Calculated properties

## ordered Ge0.5Si0.5S2 (112) surface [I-4, No. 82]
r2SCAN+rVV10 results
surface energy: 0.8 J/m²

## AgHg2AlTe4 (102) surface [I-42m, No. 121]
DFT-r2SCAN results
surface energy: 0.2 J/m²

## Y2NiZn [P4/mmm], (110) surface, 9.7 Å film
SevenNet-0 (machine-learned potential) results
surface energy: 0.8 J/m²

## Sr3P4 (130) surface [Fdd2, No. 43], P-terminated, with 3 P beneath
r2SCAN+rVV10 results
surface energy: 0.8 J/m²